DFT results

N₃Ta₂V (P6̄) / rVV10 (remark: doubtful) / density of states within about 0.2 eV of the Fermi level 0.200 states/eV per atom
heazlewoodite (Ni₃S₂) / DFT-PBE / density of states within about 0.2 eV of the Fermi level 0.424 states/eV per atom
Ca₃NSi (Pm3̄m), in the unit cell of Ca₃GeN / PBEsol+SOC / density of states within about 0.2 eV of the Fermi level 0.761 states/eV per atom
CuNi (I4₁/amd) / DFT (r2SCAN) (remark: doubtful) / density of states within about 0.2 eV of the Fermi level 1.048 states/eV per atom
B2 RuTi / AM05 / density of states within about 0.2 eV of the Fermi level 0.253 states/eV per atom / mean Fermi velocity 7.389 10⁵ m/s / shear modulus (Hill average) 119.1 GPa / Young's modulus (Hill average) 305.5 GPa / elastic constant C11 453.0 GPa / elastic constant C12 124.3 GPa
L11 CuPt (R3̄m), at p = 15 GPa / DFT-PBE (remark: doubtful) / density of states within about 0.2 eV of the Fermi level 0.387 states/eV per atom
La2CoSnO6 (P4/mmm), at 3 GPa / vdW-DF-C09 (remark: doubtful: the k-mesh, or the interpolation on it, may be too coarse) / density of states within about 0.2 eV of the Fermi level 0.170 states/eV per atom / spin polarisation near the Fermi level -20.02 %
omega-phase Ti, -1% uniaxial strain parallel to [11̄00] / DFT-PBE / density of states within about 0.2 eV of the Fermi level 0.933 states/eV per atom / mean Fermi velocity 2.322 10⁵ m/s
CGeSi₂ (R3m) / WC / density of states within about 0.2 eV of the Fermi level 0.221 states/eV per atom / mean Fermi velocity 7.676 10⁵ m/s
MoRuNiAl (P4mm) / AM05 / density of states within about 0.2 eV of the Fermi level 0.732 states/eV per atom / mean Fermi velocity 3.700 10⁵ m/s
siderite (CFeO₃) (R3̄c) / DFT (r2SCAN) / density of states within about 0.2 eV of the Fermi level 0.851 states/eV per atom / spin polarisation near the Fermi level -100 % / largest spin moment on one atom 3.686 μB [lab value: ordered moment 5 μB (calcite type, for Fe, neutron diffraction)]
B2 MgY (Pm-3m) / PBE+SOC / density of states within about 0.2 eV of the Fermi level 1.254 states/eV per atom / mean Fermi velocity 3.010 10⁵ m/s